Simulation summary

Formula & Symmetry & Functional & Result \\
\hline
tetragonal YZr$_2$Ru$_3$ & #123 & r2SCAN & nearest neighbours (Zr–Ru) 2.78 Å; nearest neighbours (Y–Ru) 2.97 Å \\
monoclinic V$_2$Pd$_8$Ga & #12 & r2SCAN & nearest neighbours (V–Pd) 2.64 Å; nearest neighbours (Pd–Ga) 2.65 Å \\
orthorhombic La$_3$SnSb$_2$ & #71 & r2SCAN+rVV10 & nearest neighbours (La–Sb) 3.24 Å; nearest neighbours (La–Sn) 3.26 Å \\
monoclinic MnInTeO$_6$ & #7 & r2SCAN+U & nearest neighbours (Te–O) 1.90 Å; nearest neighbours (Mn–O) 1.92 Å; nearest neighbours (In–O) 2.10 Å \\
tetragonal Ir$_2$ZnIn & #123 & r2SCAN & nearest neighbours (Ir–Zn) 2.63 Å; nearest neighbours (Ir–In) 2.76 Å \\
cubic RhPSe & #198 & r2SCAN & nearest neighbours (P–Se) 2.31 Å; nearest neighbours (Rh–P) 2.37 Å \\
hexagonal YCo$_3$Ni$_2$ & #191 & r2SCAN & nearest neighbours (Co–Co) 2.43 Å; nearest neighbours (Co–Ni) 2.44 Å; nearest neighbours (Y–Ni) 2.81 Å \\
tetragonal Y$_2$HfGe$_2$ & #127 & r2SCAN & nearest neighbours (Hf–Ge) 2.85 Å; nearest neighbours (Y–Ge) 2.90 Å \\
triclinic AlP$_3$N$_3$HBr$_4$Cl$_6$ & #2 & r2SCAN+rVV10 & nearest neighbours (N–H) 1.04 Å; nearest neighbours (P–N) 1.55 Å; nearest neighbours (P–Cl) 1.96 Å; nearest neighbours (Al–Br) 2.30 Å; nearest neighbours (H–Br) 2.32 Å \\
HoYCBr2 & P3m1 & r2SCAN+rVV10 & nearest neighbours (Ho–C) 2.52 Å; nearest neighbours (Y–C) 2.54 Å; nearest neighbours (Ho–Br) 2.88 Å; nearest neighbours (Y–Br) 2.89 Å \\
trigonal TlPd$_2$Se$_3$ & #164 & r2SCAN & nearest neighbours (Pd–Se) 2.48 Å; nearest neighbours (Tl–Pd) 3.01 Å \\
hexagonal MnTi$_3$O$_8$ & #186 & r2SCAN+U & nearest neighbours (Mn–O) 1.87 Å; nearest neighbours (Ti–O) 1.94 Å \\
rhombohedral ordered PdGa$_{0.25}$Al$_{0.75}$ & #146 & r2SCAN & nearest neighbours (Pd–Al) 2.55 Å; nearest neighbours (Pd–Ga) 2.56 Å \\
orthorhombic C$_4$H$_4$IN$_3$ & #64 & r2SCAN+rVV10 & nearest neighbours (H–N) 1.02 Å; nearest neighbours (C–H) 1.09 Å; nearest neighbours (C–N) 1.33 Å; nearest neighbours (C–C) 1.39 Å; nearest neighbours (C–I) 2.09 Å \\
hexagonal Ta$_2$Ni$_3$Zn & #194 & r2SCAN & nearest neighbours (Ni–Ni) 2.36 Å; nearest neighbours (Ni–Zn) 2.41 Å; nearest neighbours (Ta–Ni) 2.77 Å \\
monoclinic Ti$_3$Fe$_5$P$_4$ & #6 & r2SCAN & nearest neighbours (Fe–P) 2.18 Å; nearest neighbours (Ti–P) 2.51 Å \\
orthorhombic LaTbS$_3$ & #62 & r2SCAN & nearest neighbours (Tb–S) 2.77 Å; nearest neighbours (La–S) 2.87 Å \\
RbCu2SnF8 & P-1 & r2SCAN & nearest neighbours (Cu–F) 1.95 Å; nearest neighbours (Sn–F) 1.97 Å; nearest neighbours (Rb–F) 2.81 Å \\
cubic Ra$_2$SrRhO$_6$ & #225 & r2SCAN & nearest neighbours (Rh–O) 1.92 Å; nearest neighbours (Sr–O) 2.39 Å; nearest neighbours (Ra–O) 3.06 Å \\
orthorhombic Ag$_2$PtBr$_4$ & #64 & r2SCAN+rVV10 & nearest neighbours (Pt–Br) 2.44 Å; nearest neighbours (Ag–Br) 2.72 Å \\
Ag2SbBr6 & Pnnm & r2SCAN+rVV10 & nearest neighbours (Sb–Br) 2.75 Å; nearest neighbours (Ag–Br) 2.77 Å \\
tetragonal KLiHgTe$_2$ & #119 & r2SCAN+rVV10 & nearest neighbours (Hg–Te) 2.86 Å; nearest neighbours (Li–Te) 2.86 Å; nearest neighbours (K–Te) 3.75 Å \\
monoclinic K$_2$VCl$_4$F$_2$ & #12 & r2SCAN+U & nearest neighbours (V–F) 1.78 Å; nearest neighbours (V–Cl) 2.36 Å; nearest neighbours (K–F) 3.03 Å \\
hexagonal RbCdP & #194 & r2SCAN+rVV10 & nearest neighbours (Cd–P) 2.54 Å; nearest neighbours (Rb–Cd) 3.66 Å \\
monoclinic K$_2$MgZr$_2$Se$_6$ & #12 & r2SCAN+rVV10 & nearest neighbours (Zr–Se) 2.70 Å; nearest neighbours (Mg–Se) 2.74 Å; nearest neighbours (K–Se) 3.24 Å \\
LiCaHg & Cmcm & r2SCAN & nearest neighbours (Li–Hg) 2.88 Å; nearest neighbours (Ca–Hg) 3.21 Å \\
Cs2HBr & R3m & r2SCAN+rVV10 & nearest neighbours (Cs–H) 3.21 Å; nearest neighbours (Cs–Br) 3.56 Å \\
tetragonal La$_2$InGa$_4$Al$_3$ & #115 & r2SCAN & nearest neighbours (Ga–Al) 2.49 Å; nearest neighbours (In–Ga) 2.71 Å; nearest neighbours (La–Ga) 3.36 Å \\
monoclinic Ti$_2$IrTe$_6$ & #12 & r2SCAN+rVV10 & nearest neighbours (Ti–Te) 2.65 Å; nearest neighbours (Ir–Te) 2.69 Å \\
KPSe2S & No. 71 & r2SCAN+rVV10 & nearest neighbours (P–Se) 2.13 Å; nearest neighbours (P–S) 2.15 Å; nearest neighbours (K–Se) 3.51 Å \\
tetragonal Sr$_2$CaRh$_4$Sb$_3$ & #115 & r2SCAN & nearest neighbours (Rh–Sb) 2.58 Å; nearest neighbours (Ca–Rh) 2.76 Å; nearest neighbours (Sr–Rh) 3.40 Å \\
PrCu2In & No. 225 & r2SCAN & nearest neighbours (Cu–In) 2.93 Å; nearest neighbours (Pr–Cu) 2.93 Å \\